vdW-DF run on SrGa3Al (space group I4mm, #107) (remark: doubtful: it includes the strain energy of another functional's geometry) finished: ΔHf = -0.39 eV per atom
r2SCAN run on Y3PdAg2 (space group P4/mmm) finished: ΔHf = -0.51 eV per atom
PBEsol run on IrPt2Fe (space group Pmmm, #47) (remark: not the ground state) finished: ΔHf = -0.03 eV per atom
r2SCAN run on Nb6Bi (space group Cmcm, #63), non-spin-polarized finished: ΔHf = 0.00 eV per atom